Crystal & Symmetry & Method & Maximum PM-phase persistent d-shell moment [Bohr magnetons] & Largest instantaneous d-shell moment m$_{inst}$ [Bohr magnetons] & Quasiparticle mass renormalization \\
\hline
FeAl$_{3}$La$_{4}$C$_{4}$N$_{4}$ & I-42m, no. 121 & PBEsol+DMFT & 1.223 & 2.014 & 1.974 \\